First-principles data

Compound & Symmetry & Theory & Result \\
\hline
Pb(001) on Mo2C(110) (ζ-Fe2N structure) & - & r²SCAN+rVV10 & work of interfacial separation per unit area 2.15 J m⁻²; work of adhesion W_ad (at most 2γ_metal) 0.933 J m⁻²; contact angle 0 deg; interface spacing 1.78 Å \\
Al3C3Mn4Zr2 & C2/c & r2SCAN & K_0 136 GPa \\
Bi2HfO6Sr & R3 & MACE-MPA-0 (machine-learned potential) & lowest zone-center optical phonon frequency (negative if imaginary) 65.06 cm^-1 \\
Pr5Co2B6 & R-3m & r2SCAN & mean Bader effective charge Q_B of Pr 0.84 e; mean Bader effective charge Q_B of Co -0.50 e; mean Bader effective charge Q_B of B -0.49 e \\